Computed values

compound; space group; system; functional; remark; result
TiAl3-type TaGa₃; -; n-type carriers; r2SCAN+SOC; The undoped crystal's own electrons and holes change the coefficient by 10 μV/K or more up to 10²¹ per cm³ at 300 K, up to 10²¹ at 600 K and up to 10²¹ at 900 K, and the second set's often at heavier doping and lower temperature too. Those values hang on the overlap, and on giving electrons and holes the same relaxation time. HSE06 gives these bands no gap; "Seebeck coefficient at 900 K (doping 1e+18 per cm³) -30 μV/K; Seebeck coefficient at 900 K (doping 1e+19 per cm³) -31 μV/K; Seebeck coefficient at 900 K (doping 1e+20 per cm³) -34 μV/K; Seebeck coefficient at 900 K (doping 1e+21 per cm³) -61 μV/K"
K₂Cd₂O₃; P2₁/c; n-type carriers; HSE06+SOC; -; "Seebeck coefficient at 900 K (doping 1e+18 per cm³) -479 μV/K; Seebeck coefficient at 900 K (doping 1e+19 per cm³) -285 μV/K; Seebeck coefficient at 900 K (doping 1e+20 per cm³) -117 μV/K"
lithium tantalate; P1̄; p-type transport; HSE06+SOC; -; "Seebeck coefficient at 900 K (doping 1e+18 per cm³) 830 μV/K; Seebeck coefficient at 900 K (doping 1e+19 per cm³) 632 μV/K; Seebeck coefficient at 900 K (doping 1e+20 per cm³) 434 μV/K; Seebeck coefficient at 900 K (doping 1e+21 per cm³) 238 μV/K"
lead bromochloride; Pnma; n-type carriers; HSE06+SOC; -; "Seebeck coefficient at 900 K (doping 1e+18 per cm³) -783 μV/K; Seebeck coefficient at 900 K (doping 1e+19 per cm³) -585 μV/K; Seebeck coefficient at 900 K (doping 1e+20 per cm³) -387 μV/K; Seebeck coefficient at 900 K (doping 1e+21 per cm³) -192 μV/K"
Heusler alloy Ru₂TiGe; -; p-type transport; r2SCAN+SOC; The undoped crystal's own electrons and holes change the coefficient by 10 μV/K or more up to 10¹⁹ per cm³ at 300 K, up to 10¹⁹ at 600 K and up to 10²⁰ at 900 K, and the second set's often at heavier doping and lower temperature too. Those values hang on the gap, and on giving electrons and holes the same relaxation time. HSE06 gives these bands a gap of 0.69 eV; "Seebeck coefficient at 900 K (doping 1e+18 per cm³) 74 μV/K; Seebeck coefficient at 900 K (doping 1e+19 per cm³) 83 μV/K; Seebeck coefficient at 900 K (doping 1e+20 per cm³) 120 μV/K"
MgGaAlSe₄; I4̄; p-type transport; HSE06+SOC; -; "Seebeck coefficient at 900 K (doping 1e+18 per cm³) 775 μV/K; Seebeck coefficient at 900 K (doping 1e+19 per cm³) 576 μV/K; Seebeck coefficient at 900 K (doping 1e+20 per cm³) 379 μV/K; Seebeck coefficient at 900 K (doping 1e+21 per cm³) 190 μV/K"
simmonsite (Na₂LiAlF₆); -; n-type carriers; HSE06+SOC; -; "Seebeck coefficient at 900 K (doping 1e+18 per cm³) -568 μV/K; Seebeck coefficient at 900 K (doping 1e+19 per cm³) -370 μV/K; Seebeck coefficient at 900 K (doping 1e+20 per cm³) -183 μV/K"
Ag₂MgP₂S₆; C2/c; p-type transport; r2SCAN+SOC; -; "Seebeck coefficient at 900 K (doping 1e+18 per cm³) 785 μV/K; Seebeck coefficient at 900 K (doping 1e+19 per cm³) 586 μV/K; Seebeck coefficient at 900 K (doping 1e+20 per cm³) 389 μV/K; Seebeck coefficient at 900 K (doping 1e+21 per cm³) 197 μV/K"
SrGa₂Se₂S₂; Cccm; n-type carriers; r2SCAN+SOC; -; "Seebeck coefficient at 900 K (doping 1e+18 per cm³) -573 μV/K; Seebeck coefficient at 900 K (doping 1e+19 per cm³) -378 μV/K; Seebeck coefficient at 900 K (doping 1e+20 per cm³) -205 μV/K; Seebeck coefficient at 900 K (doping 1e+21 per cm³) -86 μV/K"
Na₂CdSn; P6₃/mmc; p-type transport; HSE06+SOC; -; "Seebeck coefficient at 900 K (doping 1e+18 per cm³) 4 μV/K; Seebeck coefficient at 900 K (doping 1e+19 per cm³) 7 μV/K; Seebeck coefficient at 900 K (doping 1e+20 per cm³) 34 μV/K; Seebeck coefficient at 900 K (doping 1e+21 per cm³) 73 μV/K"
aluminium sulfide; R3̄c; p-type transport; r2SCAN+SOC; -; "Seebeck coefficient at 900 K (doping 1e+18 per cm³) 767 μV/K; Seebeck coefficient at 900 K (doping 1e+19 per cm³) 568 μV/K; Seebeck coefficient at 900 K (doping 1e+20 per cm³) 372 μV/K; Seebeck coefficient at 900 K (doping 1e+21 per cm³) 187 μV/K"
margarite (CaAl₄Si₂O₁₀(OH)₂); -; p-type transport; HSE06+SOC; The holes are so heavy that they may hop rather than move in bands, which the calculation assumes; "Seebeck coefficient at 900 K (doping 1e+18 per cm³) 838 μV/K; Seebeck coefficient at 900 K (doping 1e+19 per cm³) 639 μV/K; Seebeck coefficient at 900 K (doping 1e+20 per cm³) 441 μV/K; Seebeck coefficient at 900 K (doping 1e+21 per cm³) 241 μV/K"